Simulation summary

| Crystal | Symmetry | Case | Theory | Remark | Result |
|---|---|---|---|---|---|
| Bi1 In1 Te2 | R3m, no. 160 | indium-site tin, optimal growth conditions for forming the defect | r2SCAN+rVV10 with HSE06 band edges | The perfect crystal gains by a distortion that a defect or a carrier set off in another calculation, so it is probably unstable at 0 K, and these numbers are for the undistorted form | formation energy in the +1 charge state with the Fermi level at the valence band maximum 0.26 eV; formation energy in the 0 charge state with the Fermi level at the valence band maximum 0.22 eV; formation energy in the -1 charge state with the Fermi level at the valence band maximum 0.22 eV |
| F4 Mo1 O2 Rb2 | Ama2, no. 40 | self-trapped electron polaron | DFT-r2SCAN | - | trapping energy 1.09 eV; Ec − Et 2.29 eV; structural distortion energy ΔE_dist 1.20 eV; barrier height for site-to-site hopping 0.28 eV |
| ErS2 | P4/nmm | - | r2SCAN + SOC | The undoped crystal's own electrons and holes change the coefficient by 10 μV/K or more up to 10²⁰ per cm³ at 300 K, up to 10²¹ at 600 K and up to 10²¹ at 900 K, and the second set's often at heavier doping and lower temperature too. Those values hang on the overlap, and on giving electrons and holes the same relaxation time. r2SCAN can close a real gap | intrinsic thermopower at 300 K with a scattering rate proportional to the density of states 2 μV/K; intrinsic thermopower at 600 K with a scattering rate proportional to the density of states 3 μV/K; intrinsic thermopower at 900 K with a scattering rate proportional to the density of states 4 μV/K |
| Se3 Zr2 | C2/m, no. 12 | - | r2SCAN, for the best-conducting or the mean polarisation | above a zero of ε1 at 1.97 eV that is too damped to count | lowest plasmon energy (best-conducting or mean polarization) 19.43 eV |
| Zr6C2NS3 | C2/m | - | DFT-r2SCAN | - | average Bader volume of Zr 12.9 Å³; average Bader volume of C 14.8 Å³; average Bader volume of N 13.4 Å³; average Bader volume of S 21.8 Å³ |
| Y2Ni2Pt5Ga | P4/mbm | - | DFT-r2SCAN | - | net magnetization 0.06 μB/atom |
| ZnAg2Mn2O6 | R-3 | - | DFT-r2SCAN | - | volume 11.5 Å³ per atom |
| Au1 K2 O2 | I4/mmm, no. 139 | - | DFT-r2SCAN | - | distance to the convex hull 36 meV per atom; cohesive energy (E_coh) 3.22 eV/atom; theoretical density 4.91 g cm⁻³; E_form (SOC) -1.077 eV/atom |
| Co2 In5 Sc2 Zr2 | P2/m, no. 10 | - | DFT-r2SCAN | - | 3d-projected electron count per Sc site in the occupied bands 1.9; occupied Sc 3d band centre relative to EF -1.70 eV; 4d-projected electron count per Zr site in the occupied bands 3.1; occupied Zr 4d band centre relative to EF -2.11 eV; 3d-projected electron count per Co site in the occupied bands 7.8; occupied Co 3d band centre relative to EF -2.01 eV |
| Na6PoO5 | I4mm | - | DFT-r2SCAN | - | distance to the convex hull 25 meV per atom; cohesive energy (E_coh) 3.33 eV/atom; theoretical density 4.16 g cm⁻³; E_form (SOC) -1.374 eV/atom |
| In1 Ni3 Sn5 | C2/m, no. 12 | - | DFT-r2SCAN | - | D(EF) with spin-orbit interaction 0.28 per eV per atom |
| alphaII-vanadium oxyphosphate | - | calculated at 300 K | r2SCAN+rVV10 | - | third-order anharmonic force in classically sampled thermal configurations as a percent of the harmonic force 13; % of heat-carrying phonon scattering from 4ph processes 8; percentage of κ_lat carried by phonon coherences 3 |
| a-Si-Sr-La-O-N (cation ratio Si:Sr:La = 59:24:17, N/(N+O) = 0.34) | - | - | r2SCAN+rVV10 | a learned potential made the glass | mass per unit volume 3.95 g cm⁻³ |
| Ca3 P1 S3 Sc1 | P4/mmm, no. 123 | - | DFT-HSE06 | - | computed direct gap Eg^dir 0.80 eV |
| YRh2Al5 | Immm | - | DFT-r2SCAN | - | closest Rh–Al contact distance 2.39 Å; closest Y–Rh contact distance 3.17 Å |
| Ag2 La1 Mg5 | Immm, no. 71 | - | DFT-r2SCAN | - | avg. Bader charge (La) 1.40 e; avg. Bader charge (Mg) 1.01 e; avg. Bader charge (Ag) -3.24 e |
| YPS4 (yttrium thiophosphate) | C2/m, no. 12 | - | r2SCAN+rVV10 | - | electron effective mass me* at 3° from a 0.73 m₀; me*[010] 0.87 m₀; electron effective mass along a direction 3° from the reciprocal axis c* 5.0 m₀ |
| Au3 Bi4 La3 | I-43d, no. 220 | - | r2SCAN+rVV10 | - | average electron effective mass 0.21 m₀ |
| Au5 Cu4 Zn4 | I4/m, no. 87 | - | DFT-r2SCAN | metallic, and in good metals electrons carry most of the heat | B/G ratio 4.40; longitudinal speed of sound 3.67 km s⁻¹; transverse acoustic velocity 1.53 km s⁻¹; average sound velocity 1.73 km s⁻¹; characteristic Debye temperature Θ 211 K; minimum lattice thermal conductivity κ_min 0.62 W/m·K |
| Mg1 Se2 Zn1 | Pmn21, no. 31 | (122) surface | r2SCAN+rVV10 | - | specific surface energy 0.59 J m-2 |
| trigonal tellurium | P3121, no. 152 | - | r2SCAN+rVV10 with HSE06 band edges | - | p-type limit of EF − EV -0.62 eV; n-type pinning energy below the conduction band minimum -0.13 eV |
| Ag1 Se2 Y1 | P212121, no. 19 | vacant selenium site, 4a site (0.23, 0.59, 0.73), most favorable growth conditions for the defect | r2SCAN with HSE06 band edges | further charges may be stable | formation energy in the +2 charge state with the Fermi level at the valence band maximum 1.14 eV; formation energy in the 0 charge state with the Fermi level at the valence band maximum 2.54 eV |
| In3 La4 Mg1 | I4/mmm, no. 139 | - | DFT-r2SCAN | - | lanthanum 5d density of states at the Fermi energy per eV per lanthanum atom 1.18; lanthanum 4f density of states at the Fermi energy per eV per lanthanum atom 0.099; indium 5s density of states at the Fermi energy per eV per indium atom 0.037; indium 5p density of states at the Fermi energy per eV per indium atom 0.38 |
| Cs1 I4 Y1 | C2/c, no. 15 | (111) surface | r2SCAN+rVV10 | perhaps lowered by a distortion | specific surface energy 0.11 J m-2 |
| Ac4 Ga3 Ni1 O12 | I4/mmm, no. 139 | - | r2SCAN+U shifted to the HSE06 gap | - | computed absorption onset energy minus bandgap 0.38 eV; threshold energy for direct absorption of 10 per micrometer 2.84 eV; optical absorption coefficient for vertical transitions at a wavelength of 589 nm 1.7 per μm; ideal solar conversion efficiency of a 0.5 micron thick PV cell without phonon-assisted absorption 14.1 % |
| Cu6 Hf2 Y1 | P6/mmm, no. 191 | - | DFT-r2SCAN | - | principal component of the electric field gradient at the copper site 7.09 ×10²¹ V/m²; asymmetry parameter η of the Cu EFG tensor 0.32; abs(CQ) for Cu 37.7 MHz; Cu NQR frequency ν_NQR (highest line) 19.2 MHz |
| Ir5 Y6 Zn1 | Immm, no. 71 | - | DFT-r2SCAN | - | dip position in the reflection spectrum 480 nm; reflectance R(λ_dip) 34 % |
| Hf1 N1 Ta2 | P4/nmm, no. 129 | pressure: 6 GPa | PET-OMat-S (machine-learned potential) | without LO-TO splitting | highest-frequency Γ mode without LO–TO splitting 568 cm^-1 |
| Mg1 O5 Sn2 | Cmcm, no. 63 | wavelength: 266, thickness: 1000, diameter: 30, bias: 2, gap: HSE06, bands: semilocal | a photodiode's simulation (drift-diffusion, with HSE06's gap and AMSET on r2SCAN's bands) | - | photodiode 3 dB bandwidth 19.62 GHz; quantum efficiency at a wavelength of 266 nm 100 %; product of 3 dB bandwidth and QE 19.56 GHz; saturation photocurrent density 2536.2 A/cm² |
| Ba4 Ge1 S4 Se4 Si1 | Pm, no. 6 | - | r2SCAN+rVV10 | - | formation energy per atom -1.79 eV/atom |
| Ag4 P3 | C2/m, no. 12 | spin-paired calculation | r2SCAN+rVV10 | - | volume 18.1 Å³ per atom |
| Ba4 Bi3 Li1 O12 | Im-3m, no. 229 | - | DFT-r2SCAN | - | distance to the convex hull 0.0 meV per atom; cohesive energy (E_coh) 4.53 eV/atom; theoretical density 7.43 g cm⁻³; E_form (SOC) -1.931 eV/atom |